Simulation summary

We ran r2SCAN+rVV10 and r2SCAN on C4H14F5N2Sc (Ibam) and found that its frequency of the strongest IR mode is 3033 cm-1, its absolute infrared intensity of the most intense band is 2793 km/mol, its total intensity of the IR-active modes is 9896 km/mol and its highest polar longitudinal optical phonon frequency is 3492 cm-1.
When Cs2GeS3 (C2/m, monoclinic) is calculated with HSE06, the calculated minimum direct energy gap is 3.65 eV and the calculated energy gap including spin-orbit interaction is 3.55 eV.
We ran r2SCAN on ordered LiBa0.5Sr0.5As0.5P0.5 (P3m1, trigonal) and found that its E_above_hull is 9 meV atom⁻¹, its atomization energy per atom is 3.37 eV per atom and its mass density is 3.87 g/cc.
When HfTi2GeO8 (Cmmm) is calculated with r2SCAN, the atomic volume is 10.7 Å³/atom.
We ran HSE06 on the neutral lanthanum vacancy (VLa) in La2ScFeO6 (lanthanum scandium iron oxide) (P-1, triclinic) (30-site supercell) (remark: not the ground state; doubtful) and found that its calculated largest eigenvalue gap in the neighborhood of the Fermi level is 1.425 eV.
When Fe3Co5 intermetallic (Fmmm, orthorhombic) is calculated with r2SCAN+SOC, the E_MCA is 0.0094 meV per magnetic atom, the magnetic hardness parameter √(K/(μ₀M_s²)) is 0.18, the upper limit of the energy product is 249 kJ/m³ and the magnetization due to electron spin is 2.33 T.
When Li4Hg4In3 (P2/m) is calculated with r2SCAN, the ω_p is 5.89 eV, the rms Fermi velocity ⟨v_F²⟩^(1/2) is 9.37 ×10⁵ m/s, the bulk resistivity × electron mean free path is 14.2 ×10⁻¹⁶ Ω m², the minimum plasma frequency is 5.37 eV, the largest principal value of ω_p is 6.27 eV and the electrical resistivity times electron mean free path (ρ·λ) for transport along the best axis is 12.7 ×10⁻¹⁶ Ω m².
Experimentally, unstrained SiO2 (amorphous) has an electronic permittivity of 2.25 and a refractive index of 1.46 (infrared). When SiO2 (Ibam, orthorhombic) ((010) biaxial strain, ε = -3.6%) is calculated with PBEsol, the lowest zone-center optical phonon frequency (negative if imaginary) is -77.15 cm-1, the average ε_∞ is 2.508 and the n_∞ (orientational average) is 1.584.
We ran HSE06 on AgPuRuO6 (silver plutonium ruthenium oxide) (C2/c, monoclinic) and found that its calculated minimum direct energy gap is 1.35 eV.
When LaNiO3 (P4/mbm) is calculated with HSE06, the calculated energy gap for one spin direction is 3.62 eV.
When La5Zn3 intermetallic (I4/mcm, tetragonal) is calculated with r2SCAN, the DOS(E_F) is 0.86 per eV per atom.
When CuAg3Au4 (I4/mmm) is calculated with r2SCAN, the mean Cu Bader volume is 11.9 Å3, the mean Ag Bader volume is 15.6 Å3 and the mean Au Bader volume is 18.7 Å3.
When inverse spinel Fe2MgO4 (Imma, orthorhombic) is calculated with r2SCAN+rVV10 (remark: in the model cell's axes, which needn't be the real crystal's), the C11 is 304 GPa, the C12 is 111 GPa, the C13 is 137 GPa, the C33 is 273 GPa, the C44 is 97.9 GPa and the C66 is 62.7 GPa.
When electron transport in ScSb3Te6 (R-3m, rhombohedral) is calculated with HSE06+SOC, the S (900 K, doping 1e+18 cm⁻³) is -351 μV/K, the S (900 K, doping 1e+19 cm⁻³) is -454 μV/K, the S (900 K, doping 1e+20 cm⁻³) is -270 μV/K and the S (900 K, doping 1e+21 cm⁻³) is -109 μV/K.
We ran r2SCAN on hexagonal Fe3Ge and found that its mass density is 8.14 g/cc, its atomization energy per atom is 4.51 eV per atom and its electronic density of states at the Fermi level N(E_F) is 0.536 per eV per atom.
We ran r2SCAN on Mg2Pt2Ga3 (C2/m) and found that its unscreened Drude plasma energy is 5.63 eV, its smallest principal value of unscreened ħω_p is 3.97 eV, its energy of the lowest-lying plasmon is 16.25 eV, its plasmonic quality factor −ε_1/ε_2 at 633 nm is 0.19, its solar-weighted absorptance of an optically thick sample is 38 % and its T_vis of a 10 nm film is 25 %.
We ran r2SCAN on covellite CuS (P63/mmc) and found that its rate of change of the top mode's frequency with pressure is 5.7 cm-1/GPa, its γ_i of the highest-frequency mode is 1.13, its lowest mode Grüneisen parameter γ_i, excluding modes below 50 cm-1 is -0.2 and its bulk modulus is 89 GPa.
We ran r2SCAN on HfZr5P6 (hafnium zirconium phosphide) (C2/m, monoclinic) and found that its Hf 5d PDOS per atom integrated over occupied states is 3.1, its Zr 4d PDOS per atom integrated over occupied states is 3.1, its normalized first moment of the occupied Zr 4d projected density of states about E_F is -3.61 eV, its P 3p PDOS per atom integrated over occupied states is 3.8 and its normalized first moment of the occupied P 3p projected density of states about E_F is -4.25 eV.
We ran r2SCAN with hybrid band edges on 4H-SiC with an a-In0.7Ti0.3O1.65 overlayer (remark: a learned potential made the glass) and found that its ΔE_v (4H-SiC relative to In0.7Ti0.3O1.65) is 2.272 eV.
We ran r2SCAN on Ti2RbSbO6 (C2/c, monoclinic) and found that its calculated bandgap is 3.31 eV.
When AlCdSbTe (R3m, rhombohedral) is calculated with Boltzmann equation in r2SCAN, the Wigner coherence term as a fraction of the total lattice thermal conductivity at room temperature (r2SCAN, Boltzmann transport) is 1.00 %, the κ_L anisotropy (max/min) at room temperature from the r²SCAN phonon BTE is 1.39, the lattice contribution to the thermal conductivity along the least conducting axis at room temperature, calculated by solving the BTE with the r²SCAN functional is 7.01 W/(m·K), the r2SCAN BTE mode-averaged phonon linewidth normalized by frequency at room temperature is 0.90 % and the average κ_L (r2SCAN, 300 K) is 8.8 W/(m·K).
When Li2IrIn (F-43m) is calculated with r2SCAN, the T_c assuming an effective Coulomb repulsion μ* of 0.10 is 0.00 K and the T_c assuming an effective Coulomb repulsion μ* of 0.16 is 0.00 K.
We ran r2SCAN on Gd2YNiPt2Sn3 (Amm2) and found that its EFG tensor eigenvalue V_zz for Ni is 2.72 ×10²¹ V/m², its η of the EFG at Ni is 0.01, its abs(C_Q) for Ni is 10.7 MHz and its highest Ni NQR frequency is 5.33 MHz.
We ran r2SCAN on NbVWRu intermetallic (F-43m, cubic) and found that its ω_p is 3.30 eV, its rms Fermi velocity ⟨v_F²⟩^(1/2) is 4.11 ×10⁵ m/s and its bulk resistivity × electron mean free path is 21.2 ×10⁻¹⁶ Ω m².
We ran HSE06 on PbTi3O7 (lead titanium oxide) (P2_1/m, monoclinic) and found that its net magnetization is 0.00 μB/atom.
We ran r2SCAN+rVV10 with HSE06 band edges on Mg on Cu's site in AgCuAl2Te4 (I-4) and found that its transition level ε(+/−) measured from the VBM is 1.90 eV and its transition level ε(+/−) measured down from the CBM is 0.22 eV.
We ran r2SCAN+U+rVV10 and HSE06 on CsTi2Cl7 (cesium titanium chloride) (P2/c, monoclinic) and found that its frequency of the strongest IR mode is 369 cm-1, its absolute infrared intensity of the most intense band is 711 km/mol, its total intensity of the IR-active modes is 2251 km/mol and its highest polar longitudinal optical phonon frequency is 427 cm-1.
When Er11In6Ge4 (I4/mmm) is calculated with r2SCAN, the DOS(E_F) is 0.38 per eV per atom.
When Li3Ca2USe6 (lithium calcium uranium selenide) (C2/m, monoclinic) is calculated with r2SCAN, the isochoric specific heat capacity (298 K) is 0.350 J g⁻¹ K⁻¹.
When La2GaGe2 (lanthanum gallium germanide) (C2/m, monoclinic) is calculated with r2SCAN, the Fermi-level DOS projected onto La 5d orbitals (per eV per La atom) is 0.32, the Fermi-level DOS projected onto La 4f orbitals (per eV per La atom) is 0.058, the Fermi-level DOS projected onto Ga 4s orbitals (per eV per Ga atom) is 0.026, the Fermi-level DOS projected onto Ga 4p orbitals (per eV per Ga atom) is 0.11, the Fermi-level DOS projected onto Ge 4s orbitals (per eV per Ge atom) is 0.012 and the Fermi-level DOS projected onto Ge 4p orbitals (per eV per Ge atom) is 0.14.
We ran r2SCAN+rVV10 on a film of PtCoO2(01-12) on CaSO4(100) (remark: this method failed a lab check: work of separation) and found that its interfacial work of separation is 0.938 J m⁻².
We ran HSE06 on the tin–vacancy complex (SnGa–VZn) in InGaZnO4 (indium gallium zinc oxide) (P2/m, monoclinic) (alloy in an ordered configuration) (remark: shallow levels aren't counted) and found that its lowest stable charge state is -1 e.